| Compound | Theory | Result |
|---|---|---|
| 2D heterostructure WSe2/MoSe2 | HSE06 with r²SCAN's spin-orbit shift | computed bandgap of MoSe2 1.795 eV; computed bandgap of WSe2 1.720 eV |
| 2D heterostructure BiTeI/MgAl2S4 | HSE06 with r²SCAN's spin-orbit shift | computed bandgap of MgAl2S4 3.02 eV; computed bandgap of BiTeI 1.17 eV |
| 2D heterostructure WSSe/PtSSe | HSE06 with r²SCAN's spin-orbit shift | computed bandgap of PtSSe 2.111 eV; computed bandgap of WSSe 1.904 eV |
| BiClTe on PtS2 | HSE06 with r²SCAN's spin-orbit shift | computed bandgap of PtS2 2.62 eV; computed bandgap of BiClTe 1.54 eV |